First-principles data

- K2LaNb6Cl18 [R-3]: DFT-r2SCAN mean Bader atomic volume of potassium 23.5 Å3, mean Bader atomic volume of lanthanum 21.1 Å3, mean Bader atomic volume of niobium 14.0 Å3, mean Bader atomic volume of chlorine 28.5 Å3
- Ta6Nb [R-3]: DFT-r2SCAN shear elastic modulus 62.0 GPa, Young's modulus (Y) 168 GPa, Poisson's ratio ν 0.36, mass per unit volume 15.5 g/cm^3, inverse volume compressibility 198 GPa, elastic anisotropy index Aᵁ 0.03
- Hf4CO [I41md]: DFT (LDA) density of states within about 0.4 eV of the Fermi energy 0.438 states/eV per atom
- zinc-blende SiGe [F-43m], +2.25% axial strain along [110] at fixed cross-section: GFN1-xTB (tight binding) frequency of the lowest Γ-point optical mode (negative values denote imaginary frequencies) 311.8 cm^-1
- GaAl3Sb4 [P-43m], (210) surface, ending in half a plane of GaAl over 2 Sb, from the bulk band edges: r²SCAN+rVV10 surface ionization potential 4.86 eV
- CuNiV4O12 [C2]: r²SCAN+U and HSE06 (remark: signs depend on the cell's orientation) piezoelectric stress coefficient e34 0.00 C m⁻², piezoelectric stress coefficient e36 -0.22 C m⁻²
- SrYCuSe3 [P2_1/m]: r²SCAN+rVV10 shifted to the HSE06 gap calculated E_onset − E_g 0.90 eV, photon energy at which the direct absorption coefficient reaches 10 μm⁻¹ 3.27 eV, direct absorption coefficient at 589 nm 0.32 per μm, photovoltaic efficiency limit of a 0.5 μm film from direct optical transitions 10.1 %
- Hf2LiGa [Fm-3m]: DFT-PBEsol volume per atom 17.4 Å^3/atom
- SmMn(SeO3)2Cl [P-1]: r²SCAN+U density of states effective mass for electrons 4.8 mₑ, conduction-band effective DOS at 300 K 2.6e+20 cm⁻³, energy of the next same-spin conduction band above the lowest conduction band 0.20 eV, separation between E_c↑ and E_c↓ 0.01 eV, effective mass of holes 11 mₑ, density of states effective mass of holes 6.6 mₑ
- scheelite-type BaMoO4 [I41/a], Ta on Mo's site, in the growth that favours it most: r²SCAN with HSE06 band edges (remark: further charges may be stable) midgap formation energy 1.25 eV
- Zn2SnSiN4 [Pmn2_1], point defect Li_Zn: DFT-HSE06 (remark: further charges may be stable) E(0/1-) - E_VBM 0.41 eV, E_CBM - E(0/1-) 2.15 eV
- AgInTeS [Cc], point defect N_S: DD-RSH-CAM E(0/1-) - E_VBM 0.36 eV, E_CBM - E(0/1-) 1.07 eV
- MgIr2Zn [C2/m]: DFT-r2SCAN Ir-5d N(E_F) per eV per Ir atom 0.51, Zn-3d N(E_F) per eV per Zn atom 0.010
- Cu2HgSiSe3S [Cm], point defect Al_Si: DFT-HSE06 E(0/1-) - E_VBM 0.05 eV, E_CBM - E(0/1-) 1.03 eV
- Na4Ce3TbS8 [R-3m]: DFT-r2SCAN ΔE_f -2.10 eV atom⁻¹
- Hf3Cu2Zn3 [P-62m]: DFT-r2SCAN volume per atom 16.7 Å^3/atom
- GaSb/In0.5625Al0.125Ga0.3125As0.5Sb0.5 on GaSb(001): HSE06 + spin-orbit coupling conduction-band offset (In0.5625Al0.125Ga0.3125As0.5Sb0.5 minus GaSb) -0.407 eV, valence-band offset (GaSb minus In0.5625Al0.125Ga0.3125As0.5Sb0.5) 0.277 eV, calculated E_g(GaSb) 0.589 eV, calculated E_g(In0.5625Al0.125Ga0.3125As0.5Sb0.5) 0.459 eV
- Li3Ce2TiSe6 [C2/m]: DFT-r2SCAN electron mass parallel to the b-axis 2.0 mₑ, conduction-band effective mass at 4° from the a axis 5.8 mₑ, electron effective mass at 4° from the normal to the ab plane 18 mₑ
- Ac2MnSnS6 [P2_1/c], 119Sn Mössbauer parameters: DFT-r2SCAN Sn Mössbauer isomer shift with respect to CaSnO3 or SnO2 1.31 mm/s, Sn Mössbauer ΔE_Q -0.55 mm/s, V_zz(Sn) 6.58 ×10²¹ V/m², tin electric field gradient (EFG) asymmetry parameter 0.24
- Be2SnGeP4 [I-4], (114) slab: DFT-r2SCAN (remark: may be polar) surface energy σ 1.15 J m⁻²
- BaSb2O6 [P-31m]: DFT-HSE06 calculated direct gap E_g^dir 5.01 eV, bandgap calculated with spin–orbit coupling (SOC) 4.93 eV, mass per unit volume 5.58 g/cm^3, energy above the convex hull of competing phases -181 meV atom⁻¹
- Rb2In3 [I4/mmm]: DFT-r2SCAN vibrational contribution to the free energy at 50 K 11 meV atom⁻¹, vibrational contribution to the free energy at 100 K -1 meV atom⁻¹, vibrational contribution to the free energy at 200 K -41 meV atom⁻¹, vibrational contribution to the free energy at 298 K -92 meV atom⁻¹, vibrational contribution to the free energy at 600 K -295 meV atom⁻¹, vibrational contribution to the free energy at 1000 K -624 meV atom⁻¹
- La2CuGeN [P2_1/m]: DFT-r2SCAN Re(ε) at 633 nm 6.3, Im(ε) at 633 nm 9.9
- C24H32Cl4N8O2Pt [P-1]: r²SCAN+rVV10 V_zz(O) 17.5 ×10²¹ V/m², oxygen electric field gradient (EFG) asymmetry parameter 0.59, magnitude of the O quadrupole coupling constant 10.8 MHz, highest-frequency O NQR line 3.07 MHz
- Ba5Bi2OSe [P4/mmm], electron transport: HSE06 + spin-orbit coupling (S²σ/τ)_max at T = 300 K 7.0 ×10¹⁰ W/(m K² s), (S²σ/τ)_max at T = 600 K 21 ×10¹⁰ W/(m K² s), (S²σ/τ)_max at T = 900 K 37 ×10¹⁰ W/(m K² s)
- TaW7 [Im-3m]: DFT-r2SCAN stiffness matrix element C11 528 GPa, stiffness matrix element C12 200 GPa, stiffness matrix element C44 133 GPa
- KMgPu2Cl8 [P2/m]: r²SCAN+rVV10 density of states at the Fermi energy including spin-orbit interaction 0.63 per eV per atom
- Fe3Pt7 [C2/m]: DFT-r2SCAN shear elastic modulus 73 GPa, Young's modulus (Y) 199 GPa
- Si–Al–O–N glass (27.1 at.% Si, 10 at.% Al, 50.3 at.% O and 12.6 at.% N): r²SCAN+rVV10 (remark: a learned potential made the glass; this method failed its lab check; its conductivities tend to be low) Allen–Feldman κ at 100 K 0.454 W/(m K), Allen–Feldman κ at 150 K 0.678 W/(m K), Allen–Feldman κ at 200 K 0.841 W/(m K), Allen–Feldman κ at 250 K 0.961 W/(m K), Allen–Feldman κ at 400 K 1.17 W/(m K), Allen–Feldman κ at 500 K 1.25 W/(m K)
- zinc-blende AlAs [F-43m], (111) in-plane biaxial strain of +2%: DFT-HSE06 calculated energy gap 2.09 eV; vs experimental value: unstrained AlAs (F-43m): band gap = 2.2 eV (298 K)
- HgMnTe2 [R3m]: r²SCAN+rVV10 average vibrational frequency of the mercury atoms 32 cm^-1, average vibrational frequency of the manganese atoms 182 cm^-1, average vibrational frequency of the tellurium atoms 89 cm^-1
- Sm5Ru2O12 [C2/m]: DFT-r2SCAN hole effective mass along the b axis 1.3 mₑ, effective mass of holes at 2° to the c-axis 17 mₑ